* RuPdNi2Ge2 (#99): MACE-MPA-0 (machine-learned potential) formation energy -0.31 eV per atom
* YAgS2 (#156): SCAN+rVV10 hole mass (harmonic mean over directions) 0.988 m_e